AlP<sub>2</sub>SW in P-3m1, No. 164; HSE06; calculated minimum vertical gap between the valence and conduction bands 1.05 eV